First-principles data

With r2SCAN meta-GGA, we obtain for LaAuBi2 (P4/nmm) a unit cell volume of 225.4 Å³ and a number of formula units Z of 2.